Simulation summary

When a substitutional carbon impurity at the oxygen site (C_O) in cadmium pyroborate (P-1) (2i site at (0.27, 0.7, 0.06), under the growth conditions most favorable for the defect) is calculated with r²SCAN with HSE06 band edges, the formation energy with Fermi level in mid gap is 5.05 eV.
We ran r²SCAN with HSE06 band edges on a substitutional chlorine impurity at the oxygen site (Cl_O) in Bi12TiO20 (I23) (Wyckoff position 8c at (0.19, 0.19, 0.19), growth conditions giving the defect its lowest formation energy) and found that its formation energy with Fermi level in mid gap is 0.98 eV.
When Ba on Rb's site in Rb4ThMo4O16 (C2/c) (site 8f at 0.23 0.25 0.65, in the growth that favours it most) is calculated with r²SCAN with HSE06 band edges (remark: further charges may be stable), the formation energy with Fermi level in mid gap is -0.44 eV.
When a substitutional chlorine impurity at the sulfur site (Cl_S) in PbFCl-type NdSF (defect formation energy minimized over growth conditions) is calculated with r²SCAN with HSE06 band edges (remark: further charges may be stable; Its formation energy is below zero at every Fermi level, so either the crystal takes up this defect in bulk, or a competing phase that would limit it isn't listed), the formation energy with Fermi level in mid gap is -1.43 eV.